At the DFT-LDA level, MnPdNi2 (P4/mmm) shows a magnetic moment of 4.19 μB/formula unit.

At the r2SCAN meta-GGA level, Pa2PuO6 (P-3m1) shows a magnetic moment of 6.00 μB/formula unit.

At the DFT (PBE) level, CaO2H2 (Pmmn) shows a total magnetic moment per formula unit of 0.00 μB.

According to DFT (PBEsol), MgMnSi (P4/nmm) (remark: other calculations of this phase find no net moment) has a magnetic moment of 1.62 μB per formula unit.

At the r²SCAN+rVV10 level, NaIrS2 (R-3m) shows a net magnetic moment of 0.00 μB per formula unit.

At the r2SCAN meta-GGA level, SrCuF6 (P-1) shows a total magnetic moment of 0.00 μB per formula unit.

According to r2SCAN meta-GGA, RbLaOsO4 (P4/nmm) has a net magnetic moment of 2.00 μB per formula unit.

According to r2SCAN meta-GGA, ReNiSiP (Pmn21) has a total magnetic moment of 0.00 μB/formula unit.

At the r2SCAN meta-GGA level, Fe2Pd8Pt (C2/m) shows a total magnetic moment per formula unit of 9.70 μB.

At the r2SCAN meta-GGA level, Rb2LiVO4 (Cmc21) shows a total magnetic moment of 0.00 μB per formula unit.

At the r²SCAN+rVV10 level, Ga2SiS5 (C2221) shows a total spin moment per formula unit of 0.00 μB.

According to HSE06 hybrid DFT, Cu2HgSiS4 (I-42m) has a total spin moment per formula unit of 0.00 μB.

According to HSE06 hybrid DFT, BaSrCaFeO6 (F-43m) has a total spin moment of 4.0 μB/formula unit.

According to r2SCAN meta-GGA, Sc2ZnGa5 (Pbam) has a magnetic moment per formula unit of 0.00 μB.

At the r²SCAN+U level, Li4Sn5O12 (C2/c) shows a net moment of 0.00 μB/formula unit.

At the rev-vdW-DF2 level, brucite Mg(OH)2 (P-3m1) shows a net magnetic moment of 0.00 μB/formula unit.

According to r²SCAN+rVV10, Sc2RuSi2 (C2/m) has a total magnetic moment per formula unit of 0.00 μB.

At the r²SCAN+rVV10 level, Cs2KNp2S7 (I4/mmm) shows a net moment per formula unit of 0.00 μB.

According to r²SCAN+U+rVV10, TlCoAsCl6 (P312) has a total spin moment of 3.00 μB/formula unit.

According to r²SCAN+rVV10, Bi4Sn7Te13 (P-1) has a total magnetic moment of 0.00 μB per formula unit.

According to r2SCAN meta-GGA, Li5Zr2Co3O10 (P1) (remark: another spin order may be lower) has a total magnetic moment of 4.0 μB per formula unit.

According to r2SCAN meta-GGA, Ni3Si2 (Pmmn) has a net magnetic moment of 0.00 μB/formula unit.

At the r²SCAN+U level, MnRhIrO6 (P-31c) shows a magnetic moment per formula unit of 1.00 μB.

At the BEEF-vdW level, Co2GaGe (Fm-3m) shows a total spin moment of 1.22 μB/formula unit.